First-principles data

- Ga5AlSb5As [P3m1], (11-21) surface: r²SCAN+rVV10 surface energy 0.7 J/m2